Calculations on the La 3d core level of La2NiO4 (space group Cmce) (reference: fcc lanthanum, in space group 225) with r2SCAN yield a core-level shift in the initial-state approximation of -1.55 eV.
With r2SCAN, we obtain for the fluorine 1s core state in AgRhF6 (space group P-1, no. 2) (reference: LiF, in space group 225) a core-level shift in the initial-state approximation of 3.35 eV and a core-hole screening contribution to the binding energy shift of -3.04 eV.
With r2SCAN, we obtain for the ruthenium 3d core state in Lu2Ru2O7 (space group Fd-3m, no. 227) (reference: ruthenium, in space group 194) a core-level shift in the initial-state approximation of 0.95 eV.
Calculations on the titanium 2p core state in 1T-titanium disulfide (reference: titanium, in space group 194) with r2SCAN yield a core-level shift in the initial-state approximation of 1.15 eV.